* LaNi2B2C (I4/mmm): r²SCAN centroid of the La-projected phonon DOS 126 cm-1, centroid of the Ni-projected phonon DOS 186 cm-1, centroid of the B-projected phonon DOS 533 cm-1, centroid of the C-projected phonon DOS 596 cm-1
* CuIn3 (Pnma): r²SCAN partial DOS of Cu 3d states at EF per eV and Cu atom 0.086, partial DOS of In 5s states at EF per eV and In atom 0.13, partial DOS of In 5p states at EF per eV and In atom 0.27
* CaAgGe2(010) slab (P21/m), 8.5 Å film: LDA density of electronic states g(E) within roughly 0.2 eV on either side of the Fermi level 0.435 states/eV per atom
* Cu2CrSe4 (P-42m): vdW-DF-cx (remark: doubtful: it includes the strain energy of another functional's geometry) ΔHf -0.1 eV per atom
* SnGe3O8 (Immm), V_Sn: r2SCAN with HSE06 band edges unpaired electron number in the q = -4 state 0.00
* Y4Au2O (P21/m): r²SCAN electric field gradient Vzz at O 0.57 ×10²¹ V/m², magnitude of the O quadrupole coupling constant 0.354 MHz, O NQR frequency ν_NQR (highest line) 0.104 MHz
* Hf4Ti2In3 (C2/m): r²SCAN Hf 5d PDOS per atom integrated over occupied states 3.1, Hf 5d-band center vs. EF (occupied states) -1.57 eV, Ti 3d PDOS per atom integrated over occupied states 2.8, Ti 3d-band center vs. EF (occupied states) -1.12 eV, In 5s PDOS per atom integrated over occupied states 1.1, In 5s-band center vs. EF (occupied states) -6.20 eV
* Fe5Pd7 (C2/m): r²SCAN stiffness matrix element C46 20.5 GPa
* Mn4Zn2CN (P-3m1): r²SCAN density of electronic states at εF 0.53 per eV per atom
* Ta2Co (I4/mcm): r²SCAN width of the photon-energy range with hyperbolic dispersion 0.00 eV, average interband ε₂ between 800 and 2500 nm 53
* Ta2Pd6Pt (C2/m): r²SCAN ΔHf -0.4 eV per atom
* Fm-3m ZrC(100) on P63/mmc K3Sb(0001): r2SCAN+rVV10 with HSE06 band edges (remark: this method failed a lab check: a barrier's change between two metals on one substrate) n-type barrier height 0.63 eV, p-type barrier height 0.24 eV
* Ba3YScS6 (R-3c): r2SCAN+rVV10 mean Bader charge on barium atoms 1.49 e, mean Bader charge on yttrium atoms 1.99 e, mean Bader charge on scandium atoms 1.85 e, mean Bader charge on sulfur atoms -1.39 e
* zero-dimensional perovskite Cs4PbBr6 (R-3c): HSE06 (remark: the highest polar mode's) transverse optical phonon frequency at the Γ point 99.8 cm-1
* Na2LiCeBr6 (P21/c): r2SCAN+U shifted to the HSE06 gap direct-transition absorption onset at α = 1 × 10⁴ cm⁻¹ 6.18 eV, calculated E_onset − Eg 1.35 eV, direct-transition absorption onset at α = 10 × 10⁴ cm⁻¹ 6.34 eV, linear absorption coefficient (direct transitions, 589 nm) 0.00 per μm, ideal solar cell efficiency η (thickness L = 0.5 μm, direct absorption) 0.0 %
* Sc6CSe5 (C2/m): r²SCAN average Bader volume per Sc atom 11.1 Å^3, average Bader volume per C atom 19.9 Å^3, average Bader volume per Se atom 28.8 Å^3
* Ti3Cu2Ga (P4/mmm): r²SCAN K0 131 GPa
* Ta2MoRu8Ni (P3m1): PET-OMat-S (machine-learned potential) V/N 15 Å3/atom
* Sc4RuCo (P4/mmm), +1.5% biaxial strain in the (001) plane: SevenNet-0 (machine-learned potential) strain energy 2.995 meV per atom, average in-plane stress (tensile positive) 1.637 GPa
* Nb4MoN5 (Amm2): PBEsol resistivity ρ at 300 K 23 uOhm cm
* Sr2Rh5B2 (R-3m): r²SCAN stiffness matrix element C11 237 GPa, stiffness matrix element C12 90.4 GPa, stiffness matrix element C13 84.5 GPa, stiffness matrix element C33 231 GPa, stiffness matrix element C44 37.9 GPa, stiffness matrix element C14 1.2 GPa
* Zr2Ni4GaSb (P-3m1): r²SCAN stiffness matrix element C11 276 GPa, stiffness matrix element C12 130 GPa, stiffness matrix element C13 105 GPa, stiffness matrix element C33 233 GPa, stiffness matrix element C44 74.7 GPa, stiffness matrix element C14 -7.6 GPa
* MgRh2P (Cmcm): r²SCAN partial DOS of Rh 4d states at EF per eV and Rh atom 0.46, partial DOS of P 3p states at EF per eV and P atom 0.27
* VFeIrGa (F-43m): r²SCAN V/N 13 Å3/atom
* TbMnSi (P4/nmm): r²SCAN ΔHf -0.7 eV per atom
* La2RhIn3 (Pmm2): r²SCAN ΔHf -0.7 eV per atom
* double perovskite La2ZnRhO6, Rh–Zn antisite pair, charge: 0: r²SCAN ΔE for site exchange of a nearby atom pair 0.67 eV
* K3NO4 (Pnma): r²SCAN ΔHf -1.2 eV per atom
* Y4N2S3 (C2/m), at 300 K: r²SCAN wavenumber below which modes carry 50% of the heat in a polycrystal with 100 nm grains 89 cm-1, wavenumber below which modes carry 90% of the heat in a polycrystal with 100 nm grains 192 cm-1
* MnPdSb6 (C2/m): r²SCAN shear modulus μ 33 GPa, modulus of elasticity in tension 81 GPa
* AlCr3VS8 (R3m): r²SCAN energy above the hull (EAH) 6 meV per atom, cohesive energy 4.34 eV per atom, mass density 3.43 g/cc
* ScZn12 (I4/mmm): r²SCAN plasma frequency ωp 5.8 eV, root-mean-square Fermi velocity 1.02 ×10⁶ m/s, logarithmic average phonon frequency ω_log 13 meV, coupling-weighted RMS phonon energy 16 meV, EPC constant λ × second moment of the phonon energy ⟨ω²⟩ 70 meV², λ-weighted median phonon energy 13 meV